Computed values

| Compound | Space group | Case | Functional | Remark | Result |
|---|---|---|---|---|---|
| AuIrSe2 | R-3m | - | r2SCAN shifted to the HSE06 gap | - | no(589 nm) 3.68; c-axis refractive index at 589 nm 4.49 |
| interface between platinum silicide and AlGaAs₂(110) | - | - | r2SCAN meta-GGA | - | interface energy 0.811 J/m^2 |
| Co₂LaSn₂Zr | #164 | - | HSE06 hybrid DFT | - | formation energy per atom -0.4 eV/atom |
| CrHfSi | #62 | - | r2SCAN meta-GGA | - | high-frequency edge of the phonon DOS 392 cm^-1; phonon band center 225 cm^-1; θD (from mean phonon frequency) 432 K; largest phonon DOS gap 48 cm^-1; zero-point energy (ZPE) 41.9 meV atom⁻¹; isochoric specific heat capacity (298 K) 0.258 kJ/(kg K) |
| CrRh₂Te₄ | #12 | - | r2SCAN meta-GGA | - | average QTAIM charge of Cr 0.93 e; average QTAIM charge of Rh -0.18 e; average QTAIM charge of Te -0.14 e |
| Sr2Rh2Sn | C2/c | - | r2SCAN meta-GGA | - | mean Sr Bader volume 19.6 Å3; mean Rh Bader volume 27.4 Å3; mean Sn Bader volume 28.5 Å3 |
| Hf₂PSe₂ | #166 | - | optB88-vdW | - | average DOS within approximately ±0.2 eV of the Fermi level 0.298 states/eV per atom |
| Hf₂N₂Te | #71 | - | LC-ωPBE | - | calculated band gap Eg 6.4 eV |
| AlAs₂In₂Sb(100) surface | #119 | 6.5 Å thick layer | HSE06 hybrid DFT | - | γ_surf 0.6 J/m^2 |
| GeSr₂Te₄ | #11 | - | r2SCAN+rVV10 | - | VB1–VB2 splitting 0.43 eV |
| CuC₂N₈·H₂O | #15 | - | r2SCAN meta-GGA | - | electric field gradient (EFG) Vzz at oxygen nuclei -13.5 ×10²¹ V/m²; EFG asymmetry parameter η at the O site 0.84; unsigned quadrupole coupling constant (QCC) of O 8.38 MHz; highest pure quadrupole resonance frequency of oxygen 2.28 MHz; electric field gradient (EFG) Vzz at hydrogen nuclei 3.91 ×10²¹ V/m²; EFG asymmetry parameter η at the H site 0.10 |
| Au₃Pd₃Zr₂ | #155 | - | r2SCAN meta-GGA | - | mean Zr Bader volume 12.9 Å3; mean Pd Bader volume 17.8 Å3; mean Au Bader volume 20.1 Å3 |
| BaF₆Sn₂ | #15 | - | r2SCAN meta-GGA | - | electric field gradient (EFG) Vzz at barium nuclei -6.98 ×10²¹ V/m²; EFG asymmetry parameter η at the Ba site 0.94; unsigned quadrupole coupling constant (QCC) of Ba 39.9 MHz; highest pure quadrupole resonance frequency of barium 22.7 MHz; electric field gradient (EFG) Vzz at tin nuclei -26.8 ×10²¹ V/m²; EFG asymmetry parameter η at the Sn site 0.09 |
| NaSn2As2 | R-3m | - | r2SCAN+rVV10 | - | plasma frequency 2.74 eV; Fermi-surface rms average of vF 4.84 ×10⁵ m/s; λ × ρ0 33.9 ×10⁻¹⁶ Ω m²; minimum plasma frequency 1.97 eV; maximum plasma frequency 3.06 eV; electrical resistivity times electron mean free path (ρ·λ) for transport along the best axis 28.4 ×10⁻¹⁶ Ω m² |
| wurtz-kesterite Ag₂CdS₄Sn | - | substitutional Al on the Sn site | HSE06 hybrid DFT | - | (−1/0) charge transition level above the VBM 0.15 eV; (−1/0) charge transition level below the CBM 1.43 eV |
| Cs2CdAsH | P21/m | (010) surface, 4.5 Å film | DFT-LDA | - | surface ionization potential 3.1 eV |
| F₄H₈MgN₂ | #14 | - | r2SCAN+rVV10 | - | K/G 2.20; compressional wave velocity 6.37 km/s; transverse elastic wave velocity vt 3.39 km/s; average speed of sound 3.79 km/s; Debye temperature θD 580 K; κph,min 1.9 W/(m K) |
| La2Pt4Sn3Ge | P-4m2 | - | r2SCAN meta-GGA | - | spectral reflectance R(λ) at 450 nm 36 %; spectral reflectance R(λ) at 550 nm 48 %; spectral reflectance R(λ) at 633 nm 53 %; spectral reflectance R(λ) at 650 nm 54 % |
| MgOs₂Ta | #225 | - | the RPA on a reaction (on r2SCAN's orbitals, with some energies from r2SCAN) | from its rivals | RPA energy released on N₂ uptake 4.31 eV per molecule |
| CoLaRuSi₂ | #119 | - | r2SCAN meta-GGA | - | wavelength of the dip in reflectivity 540 nm; reflectivity at the dip 41 % |
| HfMnSe₃ | #40 | - | r2SCAN+rVV10 | - | mean Mn Bader volume 12.4 Å3; mean Hf Bader volume 13.5 Å3; mean Se Bader volume 31.2 Å3 |
| zirconium tungstate | #198 | - | optB86b-vdW | - | formation energy per atom -2.6 eV/atom |
| zircon-type holmium orthoarsenate | - | substitutional Ce on the Ho site | r2SCAN with HSE06 band edges | - | 0–0 transition energy for hole capture starting from charge state 0 3.22 eV; reorganisation energy λ for hole capture by a centre of charge 0 0.81 eV; mean phonon energy ħω for hole capture at q = 0 70 meV; lower-bound Huang-Rhys factor for capture of a hole by the defect with charge 0 11.7; classical hole capture barrier from the configuration coordinate diagram (initial charge 0) 1.78 eV; emission maximum assuming radiative hole capture by a center of charge 0 2.41 eV |
| double perovskite YNMO | - | - | r2SCAN+U | - | high-frequency edge of the phonon DOS 673 cm^-1; zone-center wavenumber νLO of the highest longitudinal mode 667 cm^-1; phonon band center 357 cm^-1; θD (from mean phonon frequency) 685 K; largest phonon DOS gap 10 cm^-1; zero-point energy (ZPE) 66.4 meV atom⁻¹ |